First-principles data

We ran isotropic Eliashberg theory in r²SCAN on GaSc3O (Pm-3m, No. 221) (spin-orbit: if heavy) and found that its r2SCAN superconducting transition temperature from isotropic Eliashberg theory including any spin-orbit correction is 0.3 K. When RhCaSr2 (Cmcm, No. 63) is calculated with isotropic Eliashberg theory in r²SCAN, the r2SCAN superconducting transition temperature from isotropic Eliashberg theory including any spin-orbit correction is 0.0 K. We ran isotropic Eliashberg theory in r²SCAN on Be3Ni (Fm-3m, No. 225) (spin-orbit: if heavy) and found that its r2SCAN superconducting transition temperature from isotropic Eliashberg theory including any spin-orbit correction is 1.8 K.